Simulation summary

1. Sr₂AlNbO₆ (Fm3̄m, no. 225): DFT (r2SCAN) unit cell volume 472.6 Å³, number of atoms in the cell 40, volume per atom 11.82 Å³
2. Hf₃GeO₈ (I4̄2m, no. 121): DFT (PBEsol) unit cell volume (24 atoms) 257.4 Å³
3. SrAlGaS₄ (I222, no. 23): optB88-vdW unit cell volume (14 atoms) 331.4 Å³, volume per atom 23.67 Å³
4. NbAl (Cmmm): WC unit cell volume (4 atoms) 66.15 Å³
5. BaPbV₂Se₆ (P6̄m2, no. 187): DFT (PBE) unit cell volume 247.2 Å³, number of atoms in the cell 10
6. YSc3Al2N6 (Pmm2): PET-MAD-S 1.6+D3(BJ) (machine-learned potential) unit cell volume 130.1 Å³, number of atoms in the cell 12
7. MgCd₃OTe₃ (Pm, no. 6): hybrid DFT (HSE06) unit cell volume 230.9 Å³, number of atoms in the cell 8
8. Li₄Ni₃Ti₃Nb₂O₁₆ (Cm, no. 8): r2SCAN+U unit cell volume (56 atoms) 602.6 Å³
9. TaNSe (P2₁/c, no. 14): DFT (PBEsol) unit cell volume (12 atoms) 172.2 Å³
10. Ag₃Au₂SbTe₄ (Cmc2₁, no. 36): r2SCAN+rVV10 unit cell volume 1064 Å³, number of atoms in the cell 40
11. MoNiP (Pnma): DFT (r2SCAN) unit cell volume (12 atoms) 145.8 Å³
12. Ni₇B₃ (P6₃mc, no. 186): DFT (r2SCAN) unit cell volume 178.8 Å³, number of atoms in the cell 20
13. TaNbAl₆ (Cmmm, no. 65): DFT (r2SCAN) unit cell volume 753.5 Å³, number of atoms in the cell 48
14. BaPbTi₂O₆ (P4/mmm, no. 123): DFT (PBE) unit cell volume (Z = 1) 128.1 Å³, volume per atom 12.81 Å³
15. EuIr₄B₄ (P4₂/n, no. 86): DFT (r2SCAN) unit cell volume 232.0 Å³, number of atoms in the cell 18, volume per atom 12.89 Å³
16. C40 VSi₂: DFT (PBEsol) unit cell volume (9 atoms) 112.9 Å³, volume per atom 12.54 Å³
17. SrGeCl (R-3m): DFT (r2SCAN) unit cell volume (hexagonal axes) 514.5 Å³, number of formula units Z 6
18. CaZrB₄ (P6/mmm, no. 191): DFT (PBEsol) unit cell volume (Z = 1) 65.89 Å³
19. Ti2Ni2InSb (I-42d): hybrid DFT (HSE06) unit cell volume 407.1 Å³, number of formula units Z 4, volume per atom 16.96 Å³
20. TlGa5Te8 (I-4m2): r2SCAN+rVV10 unit cell volume (Z = 2) 894.9 Å³
21. Li₄Al₃Hf₃O₁₂Cl (P4̄3n, no. 218): DFT (r2SCAN) unit cell volume 717.6 Å³, number of atoms in the cell 46
22. NaIn(SeO₄)₂ (C2/m, no. 12): DFT (r2SCAN) unit cell volume (24 atoms) 341.5 Å³
23. Ti₂WAl₅ (Pmmm, no. 47): DFT (r2SCAN) unit cell volume 124.0 Å³, number of formula units Z 1
24. IrAlCu₂ (P4mm, no. 99): DFT (LDA) unit cell volume 48.95 Å³, number of formula units Z 1